When CdMg₂S₄Zn (P4mm, no. 99) is calculated with PBEsol, the volume of the conventional unit cell is 141.5 Å³ and the number of formula units Z is 1.

When ordered Na₀.₅Li₁.₅Ge (P6₃/mmc, no. 194) is calculated with r2SCAN, the volume of the conventional unit cell (12 atoms) is 226.2 Å³.

When Ag₂Ni₂Pt₄Ru (P3̄m1, no. 164) is calculated with r2SCAN, the volume of the conventional unit cell (9 atoms) is 131.6 Å³ and the volume per atom is 14.62 Å³.

We ran r2SCAN on Mg₄NbS₅ (I4/m, no. 87) and found that its volume of the conventional unit cell (20 atoms) is 345.6 Å³ and its volume per atom is 17.28 Å³.

When As₂GaIn₂Sb (P3m1, no. 156) is calculated with PBEsol, the volume of the conventional unit cell is 170.6 Å³, the number of formula units Z is 1 and the volume per atom is 28.43 Å³.

When CLi₇N₂ (P4/mmm, no. 123) is calculated with r2SCAN, the volume of the conventional unit cell (Z = 1) is 168.4 Å³ and the volume per atom is 16.84 Å³.

When GeIr₃Si₃Ti (Pm, no. 6) is calculated with PBE, the volume of the conventional unit cell (Z = 1) is 122.4 Å³.

We ran r2SCAN on Ba₂Fe₄O₉Sr₂ (P4/mmm, no. 123) and found that its volume of the conventional unit cell (17 atoms) is 238.7 Å³ and its volume per atom is 14.04 Å³.

When In₂NiPtSn₂ (P4̄m2, no. 115) is calculated with r2SCAN, the volume of the conventional unit cell is 125.2 Å³ and the number of formula units Z is 1.

When CdPbS₂ (P4/mmm, no. 123) is calculated with BLYP, the volume of the conventional unit cell (Z = 1) is 102.5 Å³ and the volume per atom is 25.62 Å³.

We ran LDA on Ir₂Si₃ (P3̄m1, no. 164) and found that its volume of the conventional unit cell (Z = 1) is 71.86 Å³.

When Cd₂Pb₂Se₅Zn (R3m, no. 160) is calculated with PBEsol, the volume of the conventional unit cell (hexagonal axes, Z = 3) is 903.3 Å³.

When AlSSe₂TeTlZn (P1, no. 1) is calculated with r2SCAN, the volume of the conventional unit cell is 189.6 Å³, the number of atoms in the cell is 7 and the volume per atom is 27.09 Å³.

When AuLaO₃ (P2₁/m, no. 11) is calculated with HSE06, the volume of the conventional unit cell is 157.1 Å³, the number of formula units Z is 2 and the volume per atom is 15.71 Å³.

We ran PBEsol on AlCuMg₂ (P6₃/mmc, no. 194) and found that its volume of the conventional unit cell is 137.8 Å³, its number of formula units Z is 2 and its volume per atom is 17.22 Å³.

When ScYZn₆ (P4/mmm, no. 123) is calculated with LDA, the volume of the conventional unit cell is 132.5 Å³ and the number of formula units Z is 1.

When O₆Pb₂SbTa (Fm3̄m, no. 225) is calculated with PET-MAD-S 1.6 (machine-learned potential), the volume of the conventional unit cell is 588.6 Å³ and the number of formula units Z is 4.

When B₂Mg₃Rh₄ (Cmmm, no. 65) is calculated with r2SCAN, the volume of the conventional unit cell (Z = 2) is 229.3 Å³.

We ran PBE+D4 on AlSb (F-43m) and found that its volume of the conventional unit cell is 233.7 Å³ and its number of atoms in the cell is 8.

When Al₂InNP₂ (I4̄m2, no. 119) is calculated with PBE+D3, the volume of the conventional unit cell (Z = 2) is 214.1 Å³ and the volume per atom is 17.84 Å³.

When ytterbium hexaboride (Pm3̄m, no. 221) is calculated with r2SCAN, the volume of the conventional unit cell is 69.44 Å³, the number of formula units Z is 1 and the volume per atom is 9.920 Å³.

We ran HSE06 on Ba₂Cu₂HfSe₅ (C2/m, no. 12) and found that its volume of the conventional unit cell (Z = 2) is 507.0 Å³ and its volume per atom is 25.35 Å³.

When hexagonal AlPdY (P6̄2m, no. 189) is calculated with PET-OMAD-S (machine-learned potential), the volume of the conventional unit cell is 174.3 Å³, the number of atoms in the cell is 9 and the volume per atom is 19.37 Å³.

When Ba₂MnTe₃ (Pnma, no. 62) is calculated with r2SCANh, the volume of the conventional unit cell (24 atoms) is 895.2 Å³ and the volume per atom is 37.30 Å³.

We ran TM on Zr3Ti3AgIn (R3) and found that its volume of the conventional unit cell (hexagonal axes) is 463.5 Å³ and its number of formula units Z is 3.

We ran r2SCAN+U on GdMo₄O₁₆Rb₅ (P2/m, no. 10) and found that its volume of the conventional unit cell is 467.2 Å³ and its number of formula units Z is 1.

We ran SevenNet-l3i5 (machine-learned potential) on La₂O₆RuTi (Fm3̄m, no. 225) and found that its volume of the conventional unit cell is 500.9 Å³, its number of formula units Z is 4 and its volume per atom is 12.52 Å³.

We ran r2SCAN on Sc3Mg3RhPd2 (P-62m) and found that its volume of the conventional unit cell is 170.4 Å³ and its number of atoms in the cell is 9.

We ran r2SCAN on copper gallium disulfide (Cm, no. 8) and found that its volume of the conventional unit cell (24 atoms) is 447.4 Å³ and its volume per atom is 18.64 Å³.

When Lu2CSe (R-3m) is calculated with r2SCAN+rVV10, the volume of the conventional unit cell (hexagonal axes, 12 atoms) is 219.4 Å³.

We ran PBE on CrInO₃ (Pna2₁, no. 33) and found that its volume of the conventional unit cell (Z = 4) is 218.1 Å³.

When Y3Mg2Sb3O14 (R-3m) is calculated with r2SCAN, the volume of the conventional unit cell (hexagonal axes) is 799.3 Å³ and the number of atoms in the cell is 66.